cinnabar cadmium telluride by DFT-r2SCAN => calculated EP at the smallest direct gap 4.38 eV